Simulation summary

intermetallic ZnGa6Al2 (P-6m2) by r2SCAN → colour CIELAB (L*) 98, colour CIELAB (a*) 0.00, colour CIELAB (b*) 0.00, colour CIELAB (C*) 0.00
intermetallic BaIr2Zn (R3m) by r2SCAN → colour CIELAB (L*) 73, colour CIELAB (a*) 0.00, colour CIELAB (b*) 1, colour CIELAB (C*) 1
Mg2AgGa3 (Pmm2) by r2SCAN → colour CIELAB (L*) 92, colour CIELAB (a*) 0.00, colour CIELAB (b*) 1, colour CIELAB (C*) 1
CaRu4B4 (P42/nmc) by r2SCAN → colour CIELAB (L*) 79, colour CIELAB (a*) 2, colour CIELAB (b*) 2, colour CIELAB (C*) 3
Y4Sb3Te (Pmmm) by r2SCAN+rVV10 → colour CIELAB (L*) 67, colour CIELAB (a*) -3, colour CIELAB (b*) -1, colour CIELAB (C*) 3
Sr3Pd2O5 (strontium palladium oxide) (Immm) by r2SCAN → colour CIELAB (L*) 58, colour CIELAB (a*) -6, colour CIELAB (b*) 7, colour CIELAB (C*) 9
Ti6GeSb2 (P-62m) by r2SCAN → colour CIELAB (L*) 74, colour CIELAB (a*) 6, colour CIELAB (b*) 3, colour CIELAB (C*) 7
Sc2Pt2GaGe3 (scandium platinum gallium germanide) (Cm) by r2SCAN → colour CIELAB (L*) 78, colour CIELAB (a*) -1, colour CIELAB (b*) 2, colour CIELAB (C*) 2